## ZnSc2S4 [Fd-3m, cubic], element: Zn
r2SCAN results
mean Zn 2p3/2 core-level shift due to screening: 1.16 eV